First-principles data

RbNaPb$_{2}$As$_{2}$ (P3m1, No. 156), T = 300 K by r2SCAN+rVV10 => frequency below which heat is carried in 100 nm grains (50%) 36 cm-1, frequency below which heat is carried in 100 nm grains (90%) 58 cm-1
Sc2Te3 (R-3), at 600 K by r2SCAN+rVV10 => frequency below which heat is carried in 100 nm grains (50%) 45 cm-1, frequency below which heat is carried in 100 nm grains (90%) 96 cm-1
triclinic CaNiP2O7 (P-1, no. 2), at 300 K by r2SCAN+U => frequency below which heat is carried in 100 nm grains (50%) 83 cm-1, frequency below which heat is carried in 100 nm grains (90%) 243 cm-1
AuRhO2 (P63/mmc), at 300 K by DFT-r2SCAN => frequency below which heat is carried in 100 nm grains (50%) 156 cm-1, frequency below which heat is carried in 100 nm grains (90%) 264 cm-1
B$_{8}$O (Cm, No. 8), T = 600 K by DFT-r2SCAN => frequency below which heat is carried in 100 nm grains (50%) 224 cm-1, frequency below which heat is carried in 100 nm grains (90%) 461 cm-1
MgZn2(AsO4)2 (P21/c), at 300 K by DFT-r2SCAN => frequency below which heat is carried in 100 nm grains (50%) 58 cm-1, frequency below which heat is carried in 100 nm grains (90%) 240 cm-1
Hf$_{2}$Pt$_{2}$InBi (I$\bar{4}$2d, No. 122), T = 600 K by DFT-r2SCAN => frequency below which heat is carried in 100 nm grains (50%) 57 cm-1, frequency below which heat is carried in 100 nm grains (90%) 111 cm-1
Mg3MoN4 (C2/m), at 300 K by DFT-r2SCAN => frequency below which heat is carried in 100 nm grains (50%) 108 cm-1, frequency below which heat is carried in 100 nm grains (90%) 264 cm-1
CoMnTeO$_{6}$ (P4$_{2}$nm, No. 102), T = 300 K by r2SCAN+U => frequency below which heat is carried in 100 nm grains (50%) 121 cm-1, frequency below which heat is carried in 100 nm grains (90%) 244 cm-1
BaCaPb (Pnma), at 300 K by DFT-r2SCAN => frequency below which heat is carried in 100 nm grains (50%) 40 cm-1, frequency below which heat is carried in 100 nm grains (90%) 60 cm-1
TiCl$_{3}$ (C2/c, No. 15), T = 600 K by r2SCAN+U+rVV10 => frequency below which heat is carried in 100 nm grains (50%) 56 cm-1, frequency below which heat is carried in 100 nm grains (90%) 145 cm-1
Ba$_{3}$TiSn$_{2}$O$_{9}$ (P$\bar{3}$m1, No. 164), T = 600 K by DFT-r2SCAN => frequency below which heat is carried in 100 nm grains (50%) 81 cm-1, frequency below which heat is carried in 100 nm grains (90%) 268 cm-1
Ba$_{3}$Cu$_{2}$O$_{4}$F$_{2}$ (I4/mmm, No. 139), T = 300 K by DFT-r2SCAN => frequency below which heat is carried in 100 nm grains (50%) 92 cm-1, frequency below which heat is carried in 100 nm grains (90%) 309 cm-1
MnPt$_{3}$Se$_{8}$ (R$\bar{3}$m, No. 166), T = 600 K by r2SCAN+rVV10 => frequency below which heat is carried in 100 nm grains (50%) 57 cm-1, frequency below which heat is carried in 100 nm grains (90%) 101 cm-1
CoCrS$_{2}$ (P$\bar{4}$m2, No. 115), T = 300 K by r2SCAN+rVV10 => frequency below which heat is carried in 100 nm grains (50%) 72 cm-1, frequency below which heat is carried in 100 nm grains (90%) 157 cm-1
double perovskite La$_{2}$MgZrO$_{6}$, T = 300 K by DFT-r2SCAN => frequency below which heat is carried in 100 nm grains (50%) 64 cm-1, frequency below which heat is carried in 100 nm grains (90%) 257 cm-1
NASICON-type NaZr$_{2}$(AsO$_{4}$)$_{3}$, T = 300 K by DFT-r2SCAN => frequency below which heat is carried in 100 nm grains (50%) 81 cm-1, frequency below which heat is carried in 100 nm grains (90%) 268 cm-1
CaNiCoF$_{6}$ (P4$_{2}$nm, No. 102), T = 300 K by r2SCAN+U => frequency below which heat is carried in 100 nm grains (50%) 88 cm-1, frequency below which heat is carried in 100 nm grains (90%) 244 cm-1
ScMoO4 (Pbcn), at 600 K by r2SCAN+U => frequency below which heat is carried in 100 nm grains (50%) 93 cm-1, frequency below which heat is carried in 100 nm grains (90%) 247 cm-1
X2-Sc2SiO5 (C2/c), at 300 K by DFT-r2SCAN => frequency below which heat is carried in 100 nm grains (50%) 82 cm-1, frequency below which heat is carried in 100 nm grains (90%) 314 cm-1
spinel MnRh$_{2}$O$_{4}$, T = 300 K by r2SCAN+U => frequency below which heat is carried in 100 nm grains (50%) 124 cm-1, frequency below which heat is carried in 100 nm grains (90%) 251 cm-1
CuWO4 (P-1), at 300 K by DFT-r2SCAN => frequency below which heat is carried in 100 nm grains (50%) 64 cm-1, frequency below which heat is carried in 100 nm grains (90%) 251 cm-1
La2Pd2O7 (Fd-3m), at 300 K by DFT-r2SCAN => frequency below which heat is carried in 100 nm grains (50%) 91 cm-1, frequency below which heat is carried in 100 nm grains (90%) 248 cm-1
Ba$_{2}$AuScO$_{4}$ (P4/mmm, No. 123), T = 300 K by DFT-r2SCAN => frequency below which heat is carried in 100 nm grains (50%) 100 cm-1, frequency below which heat is carried in 100 nm grains (90%) 356 cm-1